Computed values

We ran r2SCAN+rVV10 on RbRaVS4 (P21/m) and found that its principal EFG component Vzz at the V site is -1.67 ×10²¹ V/m², its (Vxx − Vyy)/Vzz at the V site is 0.66, its V NQCC (absolute value) is 2.09 MHz and its highest V NQR frequency is 0.428 MHz.
When Ru5Rh (Amm2, #38) is calculated with r²SCAN, the principal EFG component Vzz at the Rh site is -0.58 ×10²¹ V/m² and the (Vxx − Vyy)/Vzz at the Rh site is 0.82.